Calculated properties

r2SCAN+rVV10 run on In2RbCsSb2Te2 in P-1 finished: net moment = 0.00 μB/formula unit
HSE run on CsYb2I5 in Cmcm finished: magnetic moment = 0.00 μB per formula unit
r2SCAN+rVV10 run on tellurium(IV) oxide (TeO2) in Cmc2_1 finished: magnetic moment = 0.00 μB per formula unit
GGA-PBE run on Ru3NbB in Pm-3m finished: net moment = 0.00 μB per formula unit
rev-vdW-DF2 run on GeTe2 in I-42d finished: magnetic moment per formula unit = 0.00 μB
PBE+D3(BJ) run on NbReS2Se2 in P3m1 finished: magnetic moment per formula unit = 0.32 μB
r²SCAN run on CrMo3V6 in P2_1/m finished: net moment = 0.42 μB/formula unit
GGA-PBE run on Ni3Si in Pm-3m finished: magnetic moment = 0.00 μB/formula unit
GGA-PBEsol run on FeB-type zirconium monosilicide finished: total spin moment = 0.00 μB/formula unit
GGA-PBEsol run on L10 iron platinum in P4/mmm finished: net magnetic moment = 3.21 μB per formula unit
GGA-PBEsol run on FeScC2 in P6_3/mmc finished: total magnetic moment = 1.5 μB/formula unit
r²SCAN run on BiHf in Pnma (remark: the magnetic order is undecided) finished: magnetic moment = 0.19 μB/formula unit
r²SCAN run on GeHSeF in P2_1 finished: magnetic moment = 0.00 μB/formula unit
r2SCAN+rVV10 run on BaAg9 in Cmmm finished: net magnetic moment = 0.00 μB/formula unit
r²SCAN run on Ba3La2Si3O12 in Ia-3d finished: total magnetic moment per formula unit = 0.00 μB
r2SCAN+rVV10 run on ZrNBr in I-4m2 finished: magnetic moment = 0.00 μB per formula unit